Computed values

| crystal | space group | theory | result |
|---|---|---|---|
| Mn2Sr2OSe2F2 | I4/mmm | PBEsol | unit cell volume 309.8 Å³; number of formula units Z 2 |
| LaNi4Si | Cmmm | r2SCAN | unit-cell volume (Z = 2) 169.6 Å³ |
| AgLiCl2 | R-3m | PET-MAD-S 1.6 (machine-learned potential) | unit cell volume (hexagonal axes) 231.6 Å³; number of atoms in the cell 12 |
| Be2HgCd2S5 | R3m | PBEsol | unit cell volume (hexagonal axes, 30 atoms) 608.3 Å³ |
| TiCuLa2O6 | C2/c | HSE06 | unit cell volume (Z = 8) 1015 Å³; volume per atom 12.69 Å³ |
| Sn2PdMn5 | P4/mmm | r2SCAN | volume of the unit cell (8 atoms) 134.0 Å³ |
| NiCrAs6P2 | P-31c | PBE | volume of the conventional unit cell 336.4 Å³; number of formula units Z 2 |
| Cu3Au-type InPt3 | - | r2SCAN | unit-cell volume (4 atoms) 64.67 Å³; volume per atom 16.17 Å³ |
| Sn2AgNi3Sb | Cm | HSE06 | unit cell volume 240.7 Å³; number of formula units Z 2; volume per atom 17.20 Å³ |
| Sr2CdO3 | C2/m | PBEsol | cell volume 368.4 Å³; number of atoms in the cell 24; volume per atom 15.35 Å³ |
| In8NiGd2 | P4/mmm | PBE+U | unit cell volume 263.4 Å³; number of atoms in the cell 11 |
| Cd2PCl | P3m1 | LDA | unit cell volume 103.2 Å³; number of formula units Z 1; volume per atom 25.79 Å³ |
| AlLaCaO4 | I4mm | PBE | unit-cell volume (14 atoms) 172.6 Å³ |
| Zr6FeAs2 | P-62m | PET-OMat-S (machine-learned potential) | conventional cell volume 175.0 Å³; number of atoms in the cell 9 |
| Ba3Nb8HO13 | Cmmm | r2SCAN | unit-cell volume 1336 Å³; number of atoms in the cell 100; volume per atom 13.36 Å³ |
| HfSiO4 | F-43m | PBEsol | volume of the unit cell (24 atoms) 551.4 Å³ |